Computed values

Within optB86b-vdW, the lithium tantalum niobium oxide LiTa2NbO8 (Cm, No. 8) (remark: doubtful: it includes the strain energy of another functional's geometry) is found to have a mixing energy relative to LiNb3O8 and LiTa3O8 in the Cm structure of 9.442 meV per atom.